DFT results

Within r2SCAN with HSE06 band edges, Li on Mg's site in Cu2MgSiS4 (I-42m) is found to have a transition level above valence band (0/-1) of 0.22 eV and a transition level below conduction band (0/-1) of 2.75 eV.

Within HSE06 hybrid DFT, antisite Sc on the Mo sublattice in orthorhombic Sc2Mo3O12 (crystallographic site 8d, x/a = 0.14, y/b = 0.4, z/c = 0.38) (remark: further charges may be stable) is found to have a transition level above valence band (+2/0) of 2.18 eV, a transition level below conduction band (+2/0) of 2.96 eV, a transition level above valence band (0/-1) of 3.01 eV, a transition level below conduction band (0/-1) of 2.13 eV, a transition level above valence band (-1/-3) of 3.26 eV and a transition level below conduction band (-1/-3) of 1.88 eV.

Within r2SCAN meta-GGA, a Sr-for-Hf substitution adjacent to a Ta-for-Hf substitution in HfZrO4 (Pc) (chemically ordered alloy) is found to have a transition level above valence band (-1/-2) of 4.28 eV and a transition level above valence band (-2/-3) of 4.41 eV.

Within PBE0, a Mg-for-Hf substitution in HfO2 (Pca21) (remark: the host may rearrange around Mg_Hf(0)) is found to have a transition level above valence band (0/-2) of 1.52 eV.

Within r2SCAN with HSE06 band edges, Ni on Cu's site in Cu2Ga2Se3S (C2) is found to have a transition level above valence band (+1/0) of 0.69 eV, a transition level below conduction band (+1/0) of 0.85 eV, a transition level above valence band (0/-1) of 1.50 eV and a transition level below conduction band (0/-1) of 0.04 eV.

Within HSE06 hybrid DFT, the In vacancy in MgInAlTe4 (I-4) (remark: further charges may be stable) is found to have a transition level above valence band (+1/0) of 1.04 eV, a transition level below conduction band (+1/0) of 1.14 eV, a transition level above valence band (0/-1) of 1.09 eV, a transition level below conduction band (0/-1) of 1.10 eV, a transition level above valence band (-1/-2) of 1.60 eV and a transition level below conduction band (-1/-2) of 0.58 eV.

Within r2SCAN with HSE06 band edges, a N-for-O substitution in BaAl2O(BO3)2 (R32) (frac. coords [0.03, 0.57, 0.93], Wyckoff symbol 18f) is found to have a transition level above valence band (+1/0) of 0.96 eV, a transition level below conduction band (+1/0) of 5.43 eV, a transition level above valence band (0/-1) of 3.17 eV and a transition level below conduction band (0/-1) of 3.21 eV.

Within HSE06 hybrid DFT, a H interstitial defect in GeSb2Te4 (R3m) is found to have a transition level above valence band (+1/0) of 0.40 eV and a transition level below conduction band (+1/0) of 0.00 eV.

A Cr interstitial defect in bixbyite Sc2O3 was studied in r2SCAN with HSE06 band edges (remark: further charges may be stable), where its transition level above valence band (+1/0) equals 4.66 eV and its transition level below conduction band (+1/0) equals 1.03 eV.

Within HSE06 hybrid DFT, a Li-for-Mg substitution in MgCdTe2 (R3m) is found to have a transition level above valence band (0/-1) of 0.11 eV and a transition level below conduction band (0/-1) of 2.11 eV.

Within r2SCAN+rVV10 with HSE06 band edges, antisite Au on the K sublattice in K2AuP (Cmcm) is found to have a transition level above valence band (0/-1) of 1.35 eV, a transition level below conduction band (0/-1) of 0.14 eV, a transition level above valence band (-1/-2) of 1.40 eV and a transition level below conduction band (-1/-2) of 0.09 eV.

A Co-for-Al substitution in Al2CS (I-42d) was studied in HSE06 hybrid DFT, where its transition level above valence band (+1/0) equals 0.35 eV, its transition level below conduction band (+1/0) equals 2.18 eV, its transition level above valence band (0/-1) equals 1.34 eV and its transition level below conduction band (0/-1) equals 1.18 eV.

An Al-for-Zn substitution in Zn5TeSe4 (I-4m2) (site multiplicity 4, Wyckoff letter e, coordinates 0 0 0.4) was studied in HSE06 hybrid DFT, where its transition level above valence band (+1/0) equals 2.05 eV and its transition level below conduction band (+1/0) equals 0.02 eV.

A Mg-for-Y substitution in BaYCuTe3 (Cmcm) was studied in r2SCAN+rVV10 with HSE06 band edges, where its transition level above valence band (0/-1) equals 0.02 eV and its transition level below conduction band (0/-1) equals 1.14 eV.

Within DD-RSH-CAM, a Li-for-Zn substitution in defect chalcopyrite ZnGa2S4 (I-4) is found to have a transition level above valence band (0/-1) of 0.67 eV and a transition level below conduction band (0/-1) of 3.48 eV.

Within DD-RSH-CAM, a H interstitial defect in Ruddlesden-Popper Sr2SnO4 (I4/mmm) is found to have a transition level above valence band (+1/-1) of 4.55 eV and a transition level below conduction band (+1/-1) of 1.48 eV.